{"formula": "amorphous Ge–S (36 at.% Ge and 64 at.% S)", "xc": "r²SCAN+rVV10", "remark": "a learned potential made the glass", "density [g/cm³]": 2.88}